DFT results

According to r2SCAN, O12PbTa2TiY2 in P-1 has a magnetization M of 0.0 μB per atom.
At the r2SCAN+rVV10 with HSE06 band edges level, a ScAl3C3(0001)/SnNb2O6(100) heterostructure shows a valence band offset E_v(film) − E_v(substrate) of 1.85 eV and a conduction band offset E_c(film) − E_c(substrate) of 0.10 eV.
According to HSE06, Mo_Ti in a-Ti33.33O66.67 (mean over sites) (remark: this method missed its lab check; a learned potential made the glass; only 1 of 6 sites gave a value) has a vertical charge transition level above the VBM, charge +1 to 0 of 4.04 eV and a vertical transition level (+1 → 0), depth below the conduction band minimum of 0.23 eV.
According to r2SCAN+rVV10, Ba6As3N in R-3 has an energy above the convex hull of 90 meV/atom, a crystal binding energy relative to isolated atoms of 3.85 eV atom⁻¹ and a calculated density of 4.65 g/cm^3.
At the HSE06 level, C on S's site next to N on S's site in 2H-WS2 in P63/mmc shows an association energy for Fermi level at the valence band maximum (positive = bound) of 0.34 eV, an association energy for Fermi level in the middle of the gap (positive = bound) of 0.33 eV and an association energy for neutral pair from neutral constituents (positive = bound) of 0.34 eV.
At the BLYP level, LiO in P42/mnm (+1.6% uniaxial strain along [100], other dimensions held) shows a lowest zone-center optical phonon frequency (negative if imaginary) of 142.8 cm^-1.
According to r2SCAN+rVV10, AsGe2Te4 in C2/m has a theoretical E_gap with SO coupling of 0.00 eV.
At the r2SCAN level, AgMg2Sc3 in P4/mmm shows a K_0 of 60 GPa.
At the r2SCAN+rVV10 level, C10H4F2O2S in Pnma shows an electron mass parallel to the c-axis of 1.6 m_e, an electron effective mass along the a axis of 10 m_e and an electron effective mass along b of 13 m_e.
According to r2SCAN, BiCa2O6Sc in P21/c (at 300 K) has a median mean free path (MFP) of heat-conducting phonons of 42 nm, a median v_g of heat-carrying phonons of 3.3 km/s and a median lifetime of the phonons responsible for heat conduction of 8.7 ps.
At the HSE06 level, Be5PtTe6 in P42/mmc shows a theoretical E_g^dir of 2.59 eV.
According to r2SCAN, ZrTi12Sn3 in Pmmm has a net spin magnetisation including spin-orbit coupling of 0.00 μB per formula unit.